compound	symmetry	theory	fully quasiharmonic direction-averaged coefficient of linear thermal expansion at room temperature (r²SCAN+U) [10⁻⁶/K]	fraction of the positive contribution to thermal expansion canceled by modes with negative Grüneisen parameters at room temperature (r2SCAN+U) [%]
Bi2FeGaO6	P1	r2SCAN+U	2.1	64